Calculated properties

orthorhombic In3PAs2 (No. 44) by PET-OMAD-S (machine-learned potential) (remark: without LO-TO splitting) → highest-frequency Γ mode without LO–TO splitting 309 cm-1
dehydroxylated pyrophyllite (Al2Si4O11), p-type carriers by r2SCAN + spin-orbit coupling (remark: The holes are so heavy that they may hop rather than move in bands, which the calculation assumes) → thermoelectric power (TEP) at 900 K with doping of 1e+18 per cubic centimetre 760 μV/K, thermoelectric power (TEP) at 900 K with doping of 1e+19 per cubic centimetre 562 μV/K, thermoelectric power (TEP) at 900 K with doping of 1e+20 per cubic centimetre 362 μV/K, thermoelectric power (TEP) at 900 K with doping of 1e+21 per cubic centimetre 157 μV/K
cubic K2AcIO6 (No. 225) by r2SCAN meta-GGA → E above hull 0.0 meV per atom, atomization energy per atom 4.19 eV atom⁻¹, ρ_calc 5.44 g cm⁻³, formation energy per atom including spin-orbit coupling -1.828 eV atom⁻¹
Ru4ZnGa5 (P4/mmm) by HSE06 hybrid DFT (remark: doubtful) → Hill-averaged shear modulus GH 84.28 GPa, modulus of elasticity (Hill average) 219.4 GPa, C44 67.38 GPa, ν_VRH 0.302, longitudinal sound speed in the polycrystalline material 5.483 km/s, S-wave velocity of the polycrystalline material 2.921 km/s
tetragonal ordered LaPt2Ge0.5Si1.5 (No. 115), neutral antisite lanthanum on the platinum sublattice (La_Pt) (site 1 of 3), 30-atom simulation cell by r2SCAN+SOC → density of states N(E) averaged over approximately EF ± 0.4 eV 0.425 states/eV per atom
6H-CdI2 (P3m1) by DFT-LDA (remark: without LO-TO splitting) → highest-frequency Γ mode without LO–TO splitting 155 cm-1
La12Co2Ir5 (C2/m) by r2SCAN meta-GGA → density of states at the Fermi energy 0.80 per eV per atom
CsNaCd2Sb2 (P-3m1) by HSE06 hybrid DFT → bulk elastic modulus 25 GPa
orthorhombic Bi2Se3 (No. 62), antisite selenium on the bismuth sublattice (Se_Bi), 4c (0.01, 0.25, 0.17) by r2SCAN+rVV10 with HSE06 band edges → ZPL position for hole capture by a center of charge 0 0.91 eV, reorganisation energy λ for hole capture by a centre of charge 0 0.56 eV, mean phonon energy ħω for hole capture at q = 0 9 meV, Huang–Rhys factor S (lower bound, hole capture, q = 0) 62.5, classical hole capture barrier (q = 0) 0.05 eV
orthorhombic NbW3 (No. 71), at a pressure of 8 GPa by PBEsol+DMFT → largest local d moment surviving at long times in the paramagnet 0.000 μ_B, max. d-shell μ_inst 1.696 μ_B, QP mass enhancement 1.018
cubic V6AlP (No. 200) by r2SCAN meta-GGA → shear modulus 86.8 GPa, E 227 GPa, Poisson's ratio ν 0.30, ρ_calc 5.84 g cm⁻³, bulk modulus 193 GPa, universal anisotropic index 0.12
monoclinic Sb2O3 (No. 12) by r2SCAN+rVV10 → average electron effective mass 0.89 m0